DFT results

crystal, symmetry, theory, remark, magnetic moment per formula unit [μB]
ZrNbVN3, "Imm2, #44", AM05, another spin order may be lower, 0.58
YIr2PtGa2, "Cmmm, #65", r2SCAN meta-GGA, -, 0.00
LaMnGa3, I-4m2, r2SCAN meta-GGA, -, 3.93
ReMn22B6, "Cm, #8", r2SCAN meta-GGA, the magnetic order is undecided, 0.00
HfZr3Co4, "Pmmm, #47", SCAN, doubtful, 4.04
WC-type MoN, P-6m2, r2SCAN meta-GGA, -, 0.00
PbSn2As3, "C2/m, #12", r²SCAN+rVV10, -, 0.00
Sr2RhCoN, "P4/mmm, #123", PBEsol+SOC, another spin order may be lower, 1.49
Ir12CoNi2, "I4/m, #87", r2SCAN meta-GGA, another spin order may be lower, 4.78
Au2Mn, I4/mmm, r2SCAN meta-GGA, -, 4.21
CdAlAsSe, R3m, r²SCAN+rVV10, -, 0.00
Cd3CoS4, "Amm2, #38", optB88-vdW, another spin order may be lower, 3.00
Co3Si, P63/mmc, DFT (PBEsol), -, 2.86
KLiMg2As2, "P4/nmm, #129", r²SCAN+rVV10, -, 0.00
LiPt8Ga16, "Fm-3m, #225", r2SCAN meta-GGA, -, 0.00
Mn3Ir7Al6, "P4mm, #99", r2SCAN meta-GGA, -, 0.00